formula  symmetry  theory  result
Sr2(CN2)Cl2  C2/m  PBE  volume of the unit cell (14 atoms) 303.8 Å³
LiHfZr₃Cl₄  #166  r2SCAN+D4  volume of the unit cell (hexagonal axes) 1140 Å³; number of formula units Z 6
monoclinic GaAlO3  C2/m  PBEsol  volume of the unit cell 198.2 Å³; number of atoms in the cell 20
InScN₂  #156  SCAN  volume of the unit cell 59.35 Å³; number of formula units Z 1; volume per atom 14.84 Å³
Hg₂SeTe  #156  LDA  volume of the unit cell 124.0 Å³; number of formula units Z 1
cesium tellurate  #62  r2SCAN+rVV10  volume of the unit cell (28 atoms) 642.0 Å³
Sc₂Ti₃O₉  #36  r2SCAN  volume of the unit cell (56 atoms) 673.1 Å³
FeCmO₃  #62  r2SCAN+U  volume of the unit cell (20 atoms) 236.8 Å³
Sr₂MgZr₃O₉  #123  r2SCAN+rVV10  volume of the unit cell 209.4 Å³; number of atoms in the cell 15
AuAgZn₂  #225  PBE+D3  volume of the unit cell (Z = 4) 251.7 Å³
CsCd  #166  r2SCAN+rVV10  volume of the unit cell (hexagonal axes) 673.3 Å³; number of formula units Z 6; volume per atom 56.11 Å³
AgPt3  Pmmm  PBEsol  volume of the unit cell 61.37 Å³; number of atoms in the cell 4